Calculated properties

| crystal | space group | method | result |
|---|---|---|---|
| Pb₅Ir₂ | C2/c | HSE12s | unit-cell volume (28 atoms) 676.9 Å³; volume per atom 24.18 Å³ |
| KZn₂BO₃Br₂ | R32 | r²SCAN | unit cell volume (hexagonal axes) 606.1 Å³; number of formula units Z 3 |
| Ag4Bi | Ccce | MACE-MPA-0 (machine-learned potential) | unit cell volume (20 atoms) 442.9 Å³; volume per atom 22.15 Å³ |
| Zn₅Sr | P6/mmm | HISS | unit cell volume (Z = 1) 112.9 Å³; volume per atom 18.81 Å³ |
| AlZnTi₂ | I4/mmm | HSE06 | unit-cell volume (Z = 2) 125.6 Å³ |
| GeS₂ | P4₂/nmc | r2SCAN+D3(BJ) | cell volume V 133.0 Å³; number of formula units Z 2 |
| Na₂TeO₃ | P2₁/c | r2SCAN+rVV10 | unit cell volume (24 atoms) 348.0 Å³ |
| NaAgCdPbO4 | I-4 | GGA-PBEsol | volume of the conventional unit cell (Z = 2) 266.1 Å³ |
| Ag₃Au₂Mg₂ | C2/m | r²SCAN | unit cell volume 243.8 Å³; number of atoms in the cell 14 |
| NbTaSb₂ | C2/m | r2SCAN+rVV10 | volume of the conventional unit cell 3086 Å³; number of formula units Z 36; volume per atom 21.43 Å³ |
| KBr₃ | C2/c | r2SCAN+rVV10 | unit cell volume (Z = 4) 554.7 Å³ |
| ZnFe₂Se₄O₁₆ | P1̄ | r2SCAN+U | cell volume V 761.8 Å³; number of formula units Z 2 |
| Sc2TaCo3 | Cmmm | r²SCAN | cell volume V 181.7 Å³; number of atoms in the cell 12 |
| SnInCu₂Ag₂Sc₂ | P4̄m2 | LDA | cell volume 134.2 Å³; number of atoms in the cell 8 |
| ZnHgCd₄Se₆ | P3m1 | GGA-PBEsol | cell volume V 326.8 Å³; number of formula units Z 1 |
| LiSi₂N₃ | Cmc2₁ | r²SCAN | cell volume V (Z = 4) 232.6 Å³ |
| AlTiSi | Cmcm | HSE06 | conventional cell volume (12 atoms) 177.5 Å³ |
| Si₂GeSn | P3m1 | PET-OMat-S (machine-learned potential) | cell volume (4 atoms) 98.89 Å³ |
| AlScN₂ | P2/m | r2SCAN-L | conventional cell volume 118.4 Å³; number of formula units Z 3; volume per atom 9.870 Å³ |
| Al₄Rh₂Ir | Cmmm | r²SCAN | unit cell volume (14 atoms) 206.1 Å³ |
| wurtzite MgTe | - | r2SCAN+rVV10 | volume of the conventional unit cell 133.8 Å³; number of formula units Z 2 |
| BiAuNa₂ | Cmcm | r2SCAN+rVV10 | volume of the unit cell 413.8 Å³; number of formula units Z 4 |
| Al₃CuPr | I4mm | r²SCAN | unit cell volume 191.0 Å³; number of formula units Z 2 |
| SiC | Imm2 | GGA-PBEsol | unit cell volume 126.7 Å³; number of atoms in the cell 12 |